r2SCAN+U shifted to the HSE06 gap run on RbBa₂Ni₂F₁₁ (I4/mmm) finished: refractive index at 589 nm (E ⊥ c) = 1.61, refractive index n_c at 589 nm = 1.54
r2SCAN, from the optical spectrum run on Ta₅GeB₂ (I4/mcm) finished: free-carrier plasma frequency ω_p = 3.56 eV
r²SCAN run on Sr₂Pt₂Ge (Fdd2) finished: G = 29.6 GPa, Young's modulus E = 77.8 GPa, transverse contraction ratio = 0.31, mass per unit volume = 8.95 g/cm^3, bulk modulus = 69.1 GPa, universal anisotropic index = 0.14
r²SCAN run on HfRh₅In₄ (P4/mmm) finished: number of electrons in occupied 5d states per Hf atom = 2.8, E_F-referenced center of mass of the occupied Hf 5d partial DOS = -3.45 eV, number of electrons in occupied 4d states per Rh atom = 8.5, E_F-referenced center of mass of the occupied Rh 4d partial DOS = -2.74 eV, number of electrons in occupied 5s states per In atom = 1.0, E_F-referenced center of mass of the occupied In 5s partial DOS = -7.02 eV
r2SCAN with spin–orbit coupling run on CaPb₃ (Pm3̄m) (remark: The undoped crystal's own electrons and holes change the coefficient by 10 μV/K or more up to 10²⁰ per cm³ at 300 K, up to 10²¹ at 600 K and up to 10²¹ at 900 K, and the second set's often at heavier doping and lower temperature too. Those values, of which some even have their sign reversed, hang on the overlap, and on giving electrons and holes the same relaxation time. r2SCAN can close a real gap. HSE06 gives these bands no gap) finished: intrinsic conductivity normalised by the relaxation time τ at room temperature = 260 ×10¹⁸ per Ω m s, intrinsic conductivity normalised by the relaxation time τ at 600 K = 280 ×10¹⁸ per Ω m s, intrinsic conductivity normalised by the relaxation time τ at 900 K = 310 ×10¹⁸ per Ω m s
r2SCAN+rVV10 with HSE06 band edges run on CuGaSe₂ (101) on a rhombohedral MoS₂ (0001) substrate finished: barrier height for holes going from CuGaSe₂ to MoS₂ = 0.46 eV, barrier height for electrons going from MoS₂ to CuGaSe₂ = 0.42 eV
BEEF-vdW run on Fe₂PtNi₅ (R3m) (remark: doubtful: it includes the strain energy of another functional's geometry) finished: enthalpy of formation = 0.02 eV per atom
r2SCAN+rVV10 run on MgHgSe₂ (Pmn2₁) finished: ω_max = 315 cm^-1, highest Γ-point LO phonon wavenumber = 315 cm^-1, ⟨ω_ph⟩ = 147 cm^-1, Debye temperature from the first moment of the phonon density of states = 281 K, widest gap in the phonon density of states = 91 cm^-1, ZPE = 27.3 meV atom⁻¹
HSE06 with spin–orbit coupling run on LiBaB₃S₆ (Cc), conduction-band electrons finished: S at carrier concentration 1e+18 cm⁻³ and T = 300 K = -661 μV K⁻¹, S at carrier concentration 1e+19 cm⁻³ and T = 300 K = -462 μV K⁻¹, S at carrier concentration 1e+20 cm⁻³ and T = 300 K = -266 μV K⁻¹, S at carrier concentration 1e+21 cm⁻³ and T = 300 K = -77 μV K⁻¹
HSE06 run on Nd₃AlS₆ (Cmc2₁) (remark: 4f levels left out) finished: computed VBM–CBM gap = 2.96 eV
SevenNet-l3i5 (machine-learned potential) run on BeZn4Se3Te2 (Imm2) finished: B_0 = 51 GPa
AM05 run on MoSi2-type Au₂Al, Cd_Al, on 1 of 16 sublattice sites finished: density of electronic states g(E) within roughly 0.4 eV on either side of the Fermi level = 0.255 states/eV per atom
r2SCAN+rVV10 run on Cu₃Bi (P3̄m1) finished: real part of the dielectric function at 633 nm = -16, dielectric loss factor ε″ at 633 nm wavelength = 13
r²SCAN run on RbLiTlF₅ (C2/c) finished: n-type DOS effective mass = 0.91 m_e, conduction band effective density of states N_c at room temperature = 2.2e+19 cm^-3, energy separation between the two lowest conduction bands = 1.56 eV, m_h* = 10 m_e, hole density-of-states effective mass = 13 m_e, N_V (300 K) = 1.2e+21 cm^-3
r²SCAN run on YPd2F8 (C2/m) finished: minimum palladium–fluorine bond distance d_min = 1.95 Å, minimum yttrium–fluorine bond distance d_min = 2.16 Å
r²SCAN run on Ru3Si (P4/mmm) finished: mass per unit volume = 10.59 g/cm^3, energy above the convex hull of competing phases = 76 meV atom⁻¹, cohesive energy per atom = 6.14 eV per atom, N(E_F) = 0.61 per eV per atom
r²SCAN run on W₂Co₃P (P6₃/mmc) finished: magnetic moment per atom = 0.00 μ_B/atom
r2SCAN with HSE06 band edges run on ZnBe2Se3 (Cc), Li on Be's site, site 4a at 0.0 0.25 0.5, in the growth that favours it most finished: charge-state 0 formation energy (E_F at the VB maximum) = 1.43 eV, charge-state -1 formation energy (E_F at the VB maximum) = 1.53 eV
r²SCAN run on Sc₃Zr₃IrTe₂ (P6̄2m) finished: CIELAB lightness L* = 79, CIELAB a* = -2, color parameter b* = 7, metric chroma C*_ab = 7
r2SCAN+rVV10 run on CsRbPdS₂ (Imm2) finished: m_h* along a = 1.0 m_e, b-axis hole mass m_h,b = 1.1 m_e, c-axis hole effective mass = 2.9 m_e
r2SCAN+rVV10 run on Au (100)/NaF (100) (remark: this method failed a lab check: work of separation) finished: W_sep = 0.403 J/m²
r2SCAN+rVV10 run on GaAs (111)B/Zn₃Mo₂O₉ (001) finished: W_sep = 0.870 J/m², closest atomic contact across the interface = 1.86 Å, interfacial dipole energy = 1.19 eV
HSE06 run on Mg₂C₃ (magnesium sesquicarbide) (C2/m) finished: computed VBM–CBM gap = 2.35 eV
r2SCAN+rVV10 run on W₄Al₃B₄ (P4₂/nmc) finished: mean atomic volume = 11.3 A^3/atom
r²SCAN run on HoFe₂Ge₂ (I4/mmm) finished: CIELAB lightness L* = 74, CIELAB a* = 3, color parameter b* = 6, metric chroma C*_ab = 7
r²SCAN run on Co₂PdBi₂ (I4/mmm) finished: B_0 = 101 GPa
SevenNet-0 (machine-learned potential) run on Sr2LaNbO6 (C2/m) (remark: without LO-TO splitting) finished: ω_max(Γ) = 710 cm^-1
mTASK run on TaB (Cmcm), +0.75% uniaxial strain along [001] finished: density of electronic states g(E) within roughly 0.2 eV on either side of the Fermi level = 0.184 states/eV per atom, average v_F = 7.234 10⁵ m/s
GGA-PBEsol run on VMn₂Ge (P4/mmm) finished: cell parameter a = 3.965 Å, c-axis length = 2.945 Å, mass per unit volume = 8.373 g/cm^3, average nearest-neighbour interatomic distance = 2.470 Å, shortest Ge–neighbor distance in the first coordination shell = 2.470 Å, first-shell Ge bond distance (max.) = 2.470 Å
r²SCAN run on Pt5CuZn6 (P2/m) finished: reflectivity at 450 nm = 52 %, reflectivity at 550 nm = 58 %, reflectivity at 633 nm = 61 %, reflectivity at 650 nm = 62 %
r²SCAN run on Na₂YMoO₄(PO₄) (Ibca) finished: formation energy relative to the convex hull = 22 meV atom⁻¹, cohesive energy per atom = 5.63 eV per atom, mass per unit volume = 3.47 g/cm^3
r²SCAN run on La₂Pd₅Zn₁₂ (R3̄m) finished: V_zz(La) = 0.43 ×10²¹ V/m², lanthanum electric field gradient (EFG) asymmetry parameter = 0.00, absolute value of the nuclear quadrupole coupling constant of lanthanum = 2.15 MHz, highest NQR transition frequency for La = 0.460 MHz